Simulation summary

crystal; space group; case; functional; remark; result
Br6 Cr1 Rh1; C2; for T = 300 K; r2SCAN+U+rVV10; -; "median mean free path of heat carriers 36 nm; median vg of heat-carrying phonons 1.8 km s⁻¹; thermal-conductivity-weighted median phonon lifetime 18 ps"
Am2 Ce1 Po3; Immm; -; r2SCAN+rVV10; -; "size of the spin moment per cerium atom with spin-orbit interaction included 1.24 μB; size of the spin moment per americium atom with spin-orbit interaction included 6.51 μB"
K5 O4 Rh1; Pmmn; -; r2SCAN; -; formation enthalpy -1.23 eV/atom
Cr1 O12 Rb2 Te3; R-3m; -; r2SCAN; -; "mean Rb Bader volume 26.9 Å3; mean Cr Bader volume 6.7 Å3; mean Te Bader volume 8.4 Å3; mean O Bader volume 14.0 Å3"
CsNbCl3; P63/mmc; -; PET-OMat-S (machine-learned potential); -; "VRH shear modulus G 12.84 GPa; E_Hill 30.20 GPa; C11 29.55 GPa; C12 12.78 GPa; C13 -0.43 GPa; C33 58.43 GPa"
Cs2KPuBr6; Fm-3m; -; r2SCAN+rVV10; -; magnetization M 0.50 Bohr magnetons per atom
Al2 Ga1 P2 Sb1; Imm2; at the lattice parameters of GaAl2P2As; HSE06; -; theoretical band gap 1.42 eV
YTiPt6; P4/mmm; neutral Pt vacancy (next to 8 Pt and 4 Ti), 32-atom cell, from the pure elements; PET-MAD-S 1.6 (machine-learned potential); -; formation energy 1.95 eV
NaUO3; R3c; -; HSE06; -; theoretical band gap 3.80 eV
F15 Ho4 Li3; Pmma; -; r2SCAN; 4f levels left out; theoretical smallest direct gap 7.28 eV
Fe1 O8 P2 Sb1; P21/m; -; r2SCAN+U+rVV10; -; "energy above hull (E_hull) 44 meV atom⁻¹; crystallographic density Dx 4.08 g cm⁻³; SOC-corrected formation energy -2.095 eV/atom"
Bi1 C2 Ge1 Ti4; P-6m2; -; r2SCAN; -; "imaginary dielectric function ε2 (interband only) at 3 eV 14; imaginary dielectric function ε2 (interband only) at 5 eV 12"
SnC2N2Se2; P-1; at 3 GPa; vdW-DF; doubtful; conduction-band effective mass 1.41 m₀
ScInO3; P63/mmc; -; HSE06; without LO-TO splitting; ω_max(Γ) 651 1/cm
C7H3NO4Pb; P21/c; -; r2SCAN+rVV10; -; "mean net atomic charge of Pb from Bader analysis 1.53 e; mean net atomic charge of C from Bader analysis 0.65 e; mean net atomic charge of O from Bader analysis -1.26 e; mean net atomic charge of N from Bader analysis -1.32 e; mean net atomic charge of H from Bader analysis 0.10 e"
O5 Ta1 V1; P21/c; conduction-band electrons; r2SCAN + SOC; -; "Seebeck coefficient at 300 K and a carrier concentration of 1e+18 cm⁻³ -468 uV/K; Seebeck coefficient at 300 K and a carrier concentration of 1e+19 cm⁻³ -274 uV/K; Seebeck coefficient at 300 K and a carrier concentration of 1e+20 cm⁻³ -117 uV/K; Seebeck coefficient at 300 K and a carrier concentration of 1e+21 cm⁻³ -6 uV/K"
F4 Li1 O2 Tc1; P-421m; -; r2SCAN+rVV10; -; energy separation between the two highest valence bands 0.00 eV
Cu1 La4 Pt3; Pm; -; r2SCAN; -; ρ × λ (worst axis) 21.5 ×10⁻¹⁶ Ω m²
Sc3MgPt2; Pmc21; -; r2SCAN; -; electronic density of states at the Fermi level N(EF) 0.93 per eV per atom
m-ZrO2; -; Y on the Zr site paired with Ca on the Zr site; r2SCAN; -; lowest energy found at a separation of 4.56 Å relative to the nearest-neighbor pair (charge state -3) -0.09 eV
Eu1 Ge1 Ni1; P21/c; -; r2SCAN; -; "magnetization 1.33 T; spin polarization of the density of states at the Fermi level 59 %"
C11H8Cl2N2OZn; C2/c; electrons; r2SCAN + SOC; The electrons are so heavy that they may hop rather than move in bands, which the calculation assumes; "Seebeck coefficient at 300 K and a carrier concentration of 1e+18 cm⁻³ -660 uV/K; Seebeck coefficient at 300 K and a carrier concentration of 1e+19 cm⁻³ -461 uV/K; Seebeck coefficient at 300 K and a carrier concentration of 1e+20 cm⁻³ -265 uV/K"
nchwaningite (Mn2SiO3(OH)2·H2O); -; -; r2SCAN+U+rVV10; -; "Néel point 10 K; mean-field transition temperature TMF 67 K; paramagnetic Curie temperature θp -83 K; total magnon bandwidth W_mag 7.4 meV; highest magnon speed 2.2 km s⁻¹"
Ag1 Cs2 Mn1 Se4; Fddd; -; r2SCAN+rVV10; -; "closest Mn–Se contact distance 2.29 Å; closest Ag–Se contact distance 2.60 Å; closest Cs–Se contact distance 3.55 Å"